Within HSE06, Ga$_\text{Al}$ in non-crystalline Al$_{3}$NO$_{3}$ (remark: this method failed its lab check in oxides; a learned potential made the glass) is found to have a standard deviation of the thermodynamic transition level ε(-1/-2) with respect to the VBM, over sites of 0.57 eV and a standard deviation of the thermodynamic transition level ε(0/-2) with respect to the VBM, over sites of 0.46 eV. Interstitial Al in amorphous InGaZnO4 was studied in HSE06 (remark: this method failed its lab check; a learned potential made the glass; only 2 of 6 sites gave a value), where its standard deviation of the thermodynamic transition level ε(+3/+1) with respect to the VBM, over sites equals 0.27 eV. Within HSE06, La$_\text{Zr}$ in non-crystalline ZrSiO$_{4}$ (remark: this method failed its lab check; a learned potential made the glass) is found to have a standard deviation of the thermodynamic transition level ε(0/-1) with respect to the VBM, over sites of 0.13 eV. Within HSE06, In on Hf's site in amorphous HfO2 (remark: this method failed its lab check; a learned potential made the glass) is found to have a standard deviation of the thermodynamic transition level ε(0/-1) with respect to the VBM, over sites of 0.19 eV, a standard deviation of the thermodynamic transition level ε(-1/-2) with respect to the VBM, over sites of 0.25 eV, a standard deviation of the thermodynamic transition level ε(-2/-3) with respect to the VBM, over sites of 0.40 eV and a standard deviation of the thermodynamic transition level ε(-1/-3) with respect to the VBM, over sites of 0.28 eV. Within HSE06, Si$_\text{Al}$ in non-crystalline Al$_{2}$O$_{3}$ (remark: this method failed its lab check; a learned potential made the glass) is found to have a standard deviation of the thermodynamic transition level ε(+1/0) with respect to the VBM, over sites of 0.37 eV, a standard deviation of the thermodynamic transition level ε(0/-1) with respect to the VBM, over sites of 0.60 eV and a standard deviation of the thermodynamic transition level ε(+1/-1) with respect to the VBM, over sites of 0.38 eV. Within HSE06, Cd on Si's site in amorphous Si2N2O (remark: this method failed its lab check in oxides; a learned potential made the glass; the carrier often lies away from the defect) is found to have a standard deviation of the thermodynamic transition level ε(0/-2) with respect to the VBM, over sites of 0.46 eV. C$_\text{Sc}$ in non-crystalline Sc$_{2}$O$_{3}$ was studied in HSE06 (remark: this method failed its lab check; a learned potential made the glass), where its standard deviation of the thermodynamic transition level ε(+1/0) with respect to the VBM, over sites equals 0.22 eV, its standard deviation of the thermodynamic transition level ε(0/-1) with respect to the VBM, over sites equals 0.53 eV and its standard deviation of the thermodynamic transition level ε(+1/-1) with respect to the VBM, over sites equals 0.29 eV. Within HSE06, H$_\text{O}$ in non-crystalline LaAlO$_{3}$ (remark: this method failed its lab check; a learned potential made the glass; the carrier often lies away from the defect) is found to have a standard deviation of the thermodynamic transition level ε(+1/0) with respect to the VBM, over sites of 0.18 eV, a standard deviation of the thermodynamic transition level ε(0/-1) with respect to the VBM, over sites of 0.43 eV and a standard deviation of the thermodynamic transition level ε(+1/-1) with respect to the VBM, over sites of 0.18 eV. Ge$_\text{Si}$ in non-crystalline SiO$_{2}$ was studied in HSE06 (remark: this method failed its lab check; a learned potential made the glass; HSE06 spreads holes too much in silica; often metastable), where its standard deviation of the thermodynamic transition level ε(+1/0) with respect to the VBM, over sites equals 0.19 eV.